Simulation summary

## Cs3H(SH)2 (No. 12)
DFT-r2SCAN results
volume of the conventional unit cell: 442.2 Å³
number of atoms in the cell: 16
volume per atom: 27.64 Å³

## Al7As4Sb3 (R3)
DFT-PBEsol results
volume of the conventional unit cell (hexagonal axes): 1065 Å³
number of atoms in the cell: 42

## HgMgSe2 (No. 156)
DFT-PBEsol results
volume of the conventional unit cell: 110.1 Å³
number of atoms in the cell: 4

## Hg5Se4Te (No. 119)
DFT-PBEsol results
volume of the conventional unit cell: 598.8 Å³
number of atoms in the cell: 20

## BaThO3 (No. 167)
DFT-r2SCAN results
volume of the conventional unit cell (hexagonal axes, 30 atoms): 551.4 Å³
volume per atom: 18.38 Å³

## AcFeO6Br (No. 149)
DFT-r2SCAN results
volume of the conventional unit cell: 123.1 Å³
number of formula units Z: 1

## Co4Si3P (R3)
DFT-r2SCAN results
volume of the conventional unit cell (hexagonal axes): 252.2 Å³
number of formula units Z: 3

## K2PbO3 (No. 36)
DFT-PBE results
volume of the conventional unit cell (Z = 4): 467.3 Å³